Q: What does DFT-r2SCAN give for MnFeNiPt2 (Cm, No. 8)?
A: The net magnetic moment is 8.42 μB per formula unit.

Q: What does DFT-r2SCAN give for Mg2ZnS3 (Imm2)?
A: The net magnetic moment is 0.00 μB/formula unit.